{"compound": "amorphous Sb₃₂Te₅₀Se₁₈ (at.%)", "method": "r²SCAN+rVV10", "remark": "a learned potential made the glass; this method failed its lab check; its conductivities tend to be low", "Allen-Feldman thermal conductivity at 300 K [W/m·K]": 0.160, "thermal diffusivity at 300 K [mm²/s]": 0.135}
{"compound": "intermetallic BaPd₃Au₂", "space_group": "P6/mmm, no. 191", "system": "(11-21) slab", "method": "DFT (r2SCAN)", "γ_surf [J/m²]": 1.11}
{"compound": "WMo2TiSe8", "space_group": "P3m1", "system": "+3.6% uniaxial strain along [11-20]", "method": "DFT (LDA)", "calculated band-gap energy [eV]": 0.00}
{"compound": "La3CoInS7", "space_group": "P63", "system": "(10-10) surface, ending in S over S and La", "method": "DFT (r2SCAN)", "μ_loc (topmost Co atoms) [μ_B]": 2.45}